Simulation summary

[HSE06] SrLaNO in R3m, no. 160: calculated bandgap = 2.68 eV
[r²SCAN] Y4N2Te3 in C2/m, no. 12: density = 5.57 g cm⁻³, atomization energy per atom = 5.43 eV atom⁻¹
[r²SCAN] NiPd6Hg5 in P4/nmm: density = 14.09 g cm⁻³, energy above the convex hull of competing phases = 36 meV/atom, atomization energy per atom = 2.80 eV atom⁻¹, electronic DOS g(EF) = 0.36 per eV per atom
[r2SCAN+U] FePdO4 in I4_1md, no. 109: Re εr at 633 nm wavelength = 7.4, imaginary dielectric function ε2(633 nm) = 10
[evGW@r2SCAN] Cs2Ag2HfS4 in C222, no. 21: calculated bandgap = 3.68 eV
[r2SCAN+rVV10 and r2SCAN] SrAg2SiSe4 in I222, no. 23: frequency of the most intense Raman mode = 223 1/cm, integrated intensity of the strongest Raman line as a percentage of the total = 41, Raman scattering efficiency S of the strongest mode = 2200 ×10⁻⁹ per cm per sr, total Raman scattering efficiency S = 5400 ×10⁻⁹ per cm per sr, average electronic dielectric constant = 6.83
[r²SCAN] melt-quenched amorphous zirconium-tungsten (62 at.% Zr and 38 at.% W) (remark: a learned potential made the glass): Kubo-Greenwood dc resistivity at T = 300 K = 142 uOhm cm
[r2SCAN+rVV10] UHSI in R3m, no. 160: magnetic moment at the U site = 1.67 Bohr magnetons, magnetic moment at the S site = -0.06 Bohr magnetons, magnetic moment at the I site = -0.04 Bohr magnetons
[HSE06+D3] YFI2 in P6_3/mmc, no. 194, +3% biaxial strain in the (11-20) plane: calculated Eg^dir = 3.587 eV, strain-induced change in total energy = 5.188 meV/atom, avg. in-plane stress (+ = tension) = 0.956 GPa
[r²SCAN] Ba2YbBiO6 in R-3: me* = 10.00 m_0
[r2SCAN+rVV10] CmTeCl in P4/nmm, no. 129: average phonon frequency of Cm = 75 1/cm, average phonon frequency of the Te atoms = 104 1/cm, average phonon frequency of the Cl atoms = 193 1/cm
[PBEsol] ZnO in P3m1, no. 156: minimum optical phonon frequency ω_min at the Γ point (imaginary modes negative) = 30.13 1/cm
[r2SCAN + SOC] HgGa4P4Se in R3m, no. 160 (remark: The undoped crystal's own electrons and holes change the coefficient by 10 μV/K or more up to 10¹⁸ per cm³ at 900 K, and the second set's often at heavier doping and lower temperature too. Those values hang on the gap, and on giving electrons and holes the same relaxation time. r2SCAN usually makes a gap too narrow. HSE06 gives these bands a gap of 1.53 eV): thermoelectric power of the undoped crystal at 600 K = -757 μV/K, thermoelectric power of the undoped crystal at 900 K = -558 μV/K
[r²SCAN] TiCuAu4 in Pmmm, no. 47: dNN(Cu–Au) = 2.74 Å, dNN(Ti–Au) = 2.78 Å
[r2SCAN+rVV10] glassy germanium-phosphorus-tellurium-selenium (42 at.% Ge, 8 at.% P, 19 at.% Te and 31 at.% Se) (remark: a learned potential made the glass; this method failed its lab check; its conductivities tend to be low): κAF(300 K) = 0.170 W m⁻¹ K⁻¹, Dth at 300 K = 0.121 mm²/s
[r²SCAN] TaPd4In in C2/m, no. 12: magnitude of CQ(In) = 109 MHz, max. NQR freq. (In) = 18.1 MHz